First-principles data

Within AM05, orthorhombic MoNb2Ta in Immm is found to have an electronic density of states near the Fermi level (within about 0.2 eV) of 0.946 states/eV per atom and an average band velocity magnitude at E_F of 4.739 10⁵ m/s.
Within r²SCAN+rVV10, ZnPt3O8 in R-3m is found to have a reflectance at 450 nm of 20 %, a reflectance at 550 nm of 19 %, a reflectance at 633 nm of 18 % and a reflectance at 650 nm of 18 %.
Within DFT (r2SCAN), tetragonal In3Pd12Mo in P4/mmm is found to have a net spin moment of 0.04 Bohr magnetons per atom.
Within DFT (r2SCAN), monoclinic AgNa5Ge2S7 in C2/c is found to have a m_e*[010] of 0.37 m_0, an electron effective mass m_e* at 18° to [10−1] of 0.39 m_0 and an electron effective mass m_e* at 9° to [101] of 0.47 m_0.